| crystal | space group | functional | remark | result |
|---|---|---|---|---|
| Au2K2Rb2O | Immm | HSE06 | - | theoretical smallest valence-to-conduction band separation at the same k-point 1.89 eV; theoretical E_gap with SO coupling 1.63 eV; theoretical spin-orbit-corrected direct band-gap energy 1.84 eV |
| Zn2CaF6 | C2/m | HSE06 | - | theoretical smallest valence-to-conduction band separation at the same k-point 7.39 eV; theoretical E_gap with SO coupling 6.88 eV |
| Na2Ba4Ru2O11 | Amm2 | HSE06 | - | theoretical smallest valence-to-conduction band separation at the same k-point 1.35 eV |
| CsRbGeO2S | C2/m | HSE06 | - | theoretical smallest valence-to-conduction band separation at the same k-point 4.30 eV; theoretical E_gap with SO coupling 4.10 eV |
| Pu3AgCs2O12 | R-3m | HSE06 | - | theoretical smallest valence-to-conduction band separation at the same k-point 1.97 eV |
| NiMnTi2O6 | R3 | HSE06 | - | theoretical smallest valence-to-conduction band separation at the same k-point 3.42 eV |
| C20H12Cl4N2 | P21/c | HSE06 | - | theoretical smallest valence-to-conduction band separation at the same k-point 3.01 eV; theoretical E_gap with SO coupling 2.80 eV |
| AgKO | I4/mmm | GW (G₀W₀@r2SCAN) | - | theoretical smallest valence-to-conduction band separation at the same k-point 3.58 eV; quasi-particle pole strength at the valence band top 0.71; quasiparticle weight at the conduction band minimum 0.80; theoretical E_gap with SO coupling 3.32 eV; theoretical spin-orbit-corrected direct band-gap energy 3.55 eV |
| ScIrTe | F-43m | HSE06 | - | theoretical smallest valence-to-conduction band separation at the same k-point 0.12 eV; theoretical E_gap with SO coupling 0.00 eV |
| CsTbGeBr6 | P312 | HSE06 | 4f levels left out | theoretical smallest valence-to-conduction band separation at the same k-point 4.44 eV |
| CaLi2B6Te2 | Aea2 | HSE06 | - | theoretical smallest valence-to-conduction band separation at the same k-point 0.68 eV |
| PuY2Cs2S6 | C2/m | HSE06 | - | theoretical smallest valence-to-conduction band separation at the same k-point 2.24 eV |